When Ce$_{2}$CuKSe$_{4}$ [Cmcm] is calculated with r2SCAN+rVV10, the total magnetic moment is 0.00 μB/formula unit.
When Au$_{3}$Cs$_{2}$ [Immm] is calculated with r2SCAN+rVV10, the total magnetic moment is 0.00 μB/formula unit.
We ran r²SCAN on Na$_{3}$NpS$_{6}$V$_{2}$ [C2/m] and found that its total magnetic moment is 8.00 μB/formula unit.
When InMn$_{3}$Pt$_{12}$ [P4/mmm] is calculated with r²SCAN, the total magnetic moment is 13.86 μB/formula unit.
We ran HSE06+D3 on H$_{3}$KO$_{2}$ [P2$_{1}$/c] and found that its total magnetic moment is 0.00 μB/formula unit.
When BaCu$_{2}$Sb$_{2}$ [P4/nmm] is calculated with r²SCAN, the total magnetic moment is 0.00 μB/formula unit.
We ran HSE on Fe$_{3}$Se$_{4}$V [P$\bar{4}$3m] (remark: doubtful; another spin order may be lower) and found that its total magnetic moment is 9.00 μB/formula unit.
We ran r²SCAN on CsLi5Sb2 [R-3m] and found that its total magnetic moment is 0.00 μB/formula unit.
When Cl$_{2}$RbTl [Fm$\bar{3}$m] is calculated with r2SCAN+rVV10, the total magnetic moment is 0.00 μB/formula unit.
When beta-Li3N [P63/mmc] is calculated with r²SCAN, the total magnetic moment is 0.00 μB/formula unit.
When CoN$_{2}$Tc [P$\bar{6}$m2] is calculated with r²SCAN (remark: the magnetic order is undecided), the total magnetic moment is 0.00 μB/formula unit.
When AuBaO$_{2}$ [P4/mmm] is calculated with r2SCAN+rVV10, the total magnetic moment is 0.00 μB/formula unit.
When chromium tetrafluoride [P4$_{2}$/mnm] is calculated with GGA-PBE, the total magnetic moment is 0.00 μB/formula unit.
We ran GGA-PBEsol on CeIn$_{2}$La$_{2}$ [Immm] (remark: another spin order may be lower) and found that its total magnetic moment is 0.75 μB/formula unit.
When YCo3O6 [Pnma] is calculated with r²SCAN, the total magnetic moment is 0.00 μB/formula unit.
When Mg2GeO4 [Imma] is calculated with r²SCAN, the total magnetic moment is 0.00 μB/formula unit.